Simulation summary

compound; space group; method; colour CIELAB (L*); colour CIELAB (a*); colour CIELAB (b*); colour CIELAB (C*)
Ti6Si2S; P-62m; r2SCAN; 77; 9; 2; 9
Mg2B; R-3m; r2SCAN; 93; -1; 0.00; 1
monoclinic RuZn2Ga; P2_1/m; r2SCAN; 75; 1; 4; 4
rhombohedral V2CSb; R-3m; r2SCAN; 81; 0.00; 12; 12
rock salt CeO; -; r²SCAN+U; 75; 7; -6; 9
Y2In3Sn3; Pmmm; r2SCAN; 88; -1; 2; 3
Ba3AlSn2O9; P-3m1; r2SCAN; 34; -2; -7; 7
tetragonal Sc2Cu3Au; P4mm; r2SCAN; 75; -4; -1; 4
tetragonal Ac2Au4ZnSi3; P-4m2; r2SCAN; 75; 0.00; -2; 2
orthorhombic Sr3Cu4Ga4; Immm; r2SCAN; 85; -3; 7; 7
KLiLaTe4; P4/nmm; r²SCAN+rVV10; 61; 27; 15; 31
hexagonal Ta4AlC2As; P-6m2; r2SCAN; 75; 1; 1; 1
tetragonal Sc5Au2Sb; I4/mcm; r2SCAN; 73; 1; 11; 11
tetragonal Ca2Zn4GaGe3; P-4m2; r2SCAN; 75; 3; -7; 8
BaCaSi4; Pbam; r2SCAN; 73; -3; 5; 6
orthorhombic Sr3Au9In2; Immm; r2SCAN; 86; -1; 7; 7